Simulation summary

At the PW91 level, hexagonal CuTlO2 (space group P6_3/mmc) shows a cell volume (Z = 2) of 130.7 Å³.

According to PBEsol, rhombohedral ordered Cd0.25Zn0.75Te (space group R3m) has a unit cell volume (hexagonal axes, 24 atoms) of 705.8 Å³.

According to PET-OMAD-S (machine-learned potential), monoclinic Zr4Pt4SnGeSi2 (space group Pm) has a volume of the unit cell of 233.2 Å³ and a number of formula units Z of 1.

At the r2SCAN level, monoclinic Al3GaN3P (space group Pm) shows a unit cell volume (Z = 1) of 101.5 Å³ and a volume per atom of 12.68 Å³.

At the r2SCAN+D3(BJ) level, monoclinic Mo4ReS8Se2 (space group Cm) shows a cell volume (30 atoms) of 550.2 Å³.

According to PBE, tetragonal ZrPbS (space group P4/nmm) has a unit cell volume of 135.7 Å³ and a number of atoms in the cell of 6.

According to PET-OMat-S (machine-learned potential), Sc4TeSe3 (space group Pm-3m) has a unit cell volume of 175.7 Å³, a number of formula units Z of 1 and a volume per atom of 21.96 Å³.

According to PBEsol, tetragonal Pb6HgSe7 (space group I4/mmm) has a unit-cell volume (28 atoms) of 775.6 Å³ and a volume per atom of 27.70 Å³.